DFT results

PET-OMat-S (machine-learned potential) predicts that Y2Ir6B (No. 225) has a formation energy of -0.7 eV per atom.

HSE06 predicts that Ba4La2Ti3Nb2O18 (R-3m) has a theoretical least direct gap of 3.83 eV and a theoretical band gap with spin-orbit coupling of 3.83 eV.

LDA predicts that SrSnO3 (Imma) (+6.75% shear strain between [001] and [100]) has a theoretical band gap of 1.9 eV. Experimentally, unstrained SrSnO3 (Pnma) has a band gap of 3.93 eV.

r²SCAN predicts that NiRh2Ir2 (No. 71) has a states at Fermi level with spin-orbit coupling of 1.09 per eV per atom and a cohesive energy with spin-orbit coupling of 5.58 eV/atom.